First-principles data

formula & symmetry & system & functional & result & experiment \\
\hline
MgCd₄S₂Se₃ & R3m & - & r²SCAN & formation energy -0.92 eV/atom & - \\
chromium diarsenide & Cmc2₁ & (110) face, 8.8 Å film & r²SCAN & average nearest-neighbour interatomic distance 2.429 Å; extent of the slab's atomic coordinates along the surface normal 8.390 Å; minimum atomic pair distance r_min 2.391 Å & - \\
B₇P₂Bi₃Sb₂ & R3m & - & r²SCAN & minimum optical phonon frequency ω_min at the Γ point (imaginary modes negative) 42.36 cm-1 & - \\
Ti₁₂NiZn₃ & P4/mmm & - & r²SCAN & bulk modulus B_0 110 GPa & - \\
Ta₀.₂₅Nb₀.₇₅ON & P2₁/c & random substitutional alloy & r²SCAN & ΔH_mix 0.1 meV per atom; regular-solution interaction parameter 0.001 eV per shared site; calculated density 7.49 g cm⁻³; unit-cell volume increase over the Vegard value 0.0 % & - \\
CsAcZnO3 & P21/m & - & r²SCAN shifted to the HSE06 gap & E_onset (direct absorption, α = 1/μm) 3.95 eV; computed offset of the absorption onset above the band gap 0.39 eV; E_onset (direct absorption, α = 10/μm) 4.81 eV; direct optical absorption coefficient α at λ = 589 nm 0.00 per μm; theoretical maximum power conversion efficiency of a 0.5 μm thick solar cell from direct absorption 0.1 % & - \\
Hf₅TiRu₄ & P4/mmm & - & r²SCAN & normalized volume derivative of the magnetic moment, (V/M)(dM/dV) 0.14; bulk modulus B 169 GPa & - \\
TlAlTe2 & I4/mcm & - & r²SCAN+rVV10 & average volume per atom 31.0 Å3/atom & - \\
Cu₂In & C2/c & - & CHGNet 0.3.0 (machine-learned potential) & minimum optical phonon frequency ω_min at the Γ point (imaginary modes negative) 31.68 cm-1 & - \\
FeB-type thorium monosilicide & - & (210) face & r²SCAN & surface energy γ 1.20 J/m^2 & - \\
Ba₅TaN₄F₂ & Cm & - & vdW-DF2 & density of states within about 0.4 eV of the Fermi energy 0.232 states/eV per atom & - \\
LiAg₃O₂ & Ibam & - & r²SCAN & energy above the convex hull 0.0 meV per atom; cohesive energy (E_coh) 3.31 eV/atom; calculated density 7.18 g cm⁻³ & density = 7.04 g/cm³ \\
BaV2MoO8 & C2/m & - & r²SCAN+U & computed smallest direct gap 1.27 eV & - \\
Nb3As & Pm-3n & - & BEEF-vdW & minimum optical phonon frequency ω_min at the Γ point (imaginary modes negative) 134.9 cm-1 & - \\
Sn₂GeSi & Pmm2 & - & GGA-PBEsol & minimum optical phonon frequency ω_min at the Γ point (imaginary modes negative) 48.53 cm-1 & - \\
MgFe₂Rh₄Al & P4/mmm & - & r²SCAN & unscreened plasma energy of the conduction electrons 4.02 eV; total solar absorptance of an opaque surface 43 %; visible transmittance T_vis at a film thickness of 10 nm 15 %; average imaginary part of the interband relative permittivity (800–2500 nm) 20 & - \\
Ca₂Al₃Ge & R3̄m & - & r²SCAN & ε′(633 nm) -9.1; dielectric loss factor ε″ at 633 nm wavelength 20 & - \\
TaAs & I41md & Be substituting for As, 1 in 18 & r²SCAN & ΔE_sub 2.99 eV & - \\
La₆As₂PS₃ & C2/m & - & r²SCAN+rVV10 & shortest La–P bond length 2.97 Å; shortest La–S bond length 2.99 Å; shortest La–As bond length 3.01 Å & - \\
lead telluride & P6₃/mmc & +1.6% uniaxial strain along [11-20] & r²SCAN & E_strain 1.056 meV per atom; tension-positive uniaxial stress 0.599 GPa & - \\
V2GeN & P63/mmc & - & r²SCAN & electronic density of states at the Fermi level N(E_F) 0.42 per eV per atom & - \\
SrZn₂In & F4̄3m & on the lattice of SrMg2In & HSE & density of states within about 0.2 eV of the Fermi energy 0.458 states/eV per atom & - \\
Mn2Ti2O7 & C2/m & - & r²SCAN+U & shortest Ti–O bond length 1.78 Å; shortest Mn–O bond length 1.94 Å & - \\
UIrSn2 & Immm & - & LDA & formation energy -0.06 eV/atom & - \\
strontium pyroniobate & Cmcm & - & r²SCAN & rigidity modulus 69 GPa; elastic modulus 175 GPa & - \\
LiSrBi & Pnma & - & r²SCAN+rVV10 & rms vibrational amplitude of lithium along a single axis at T = 0 K 0.097 Å; rms vibrational amplitude of strontium along a single axis at T = 0 K 0.046 Å; rms vibrational amplitude of bismuth along a single axis at T = 0 K 0.036 Å & - \\
Rb2AgU2S6 & C2/m & - & r²SCAN+rVV10 & magnetic moment 0.27 μ_B/atom & - \\
La2FeZnN & P4/mmm & - & r²SCAN & maximum ρλ over the transport axes 31.6 ×10⁻¹⁶ Ω m² & - \\
Zn2TiO4 & P4322 & - & r²SCAN & elastic modulus c11 282 GPa; elastic modulus c12 111 GPa; elastic modulus c13 150 GPa; elastic modulus c33 230 GPa; elastic modulus c44 89.2 GPa; elastic modulus c66 42.8 GPa & - \\
Ba₂AlNbS₆ & R3̄m & - & r²SCAN & Bader volume averaged over Ba sites 26.4 Å³; Bader volume averaged over Al sites 4.4 Å³; Bader volume averaged over Nb sites 11.6 Å³; Bader volume averaged over S sites 27.0 Å³ & - \\
C₁₅H₁₃Br₂MnN₃ & P1̄ & - & r²SCAN+rVV10 & magnetic moment 0.00 μ_B/atom & - \\
Nb₂CuSi₂ & C2/m & - & r²SCAN & elastic modulus c46 -0.4 GPa & - \\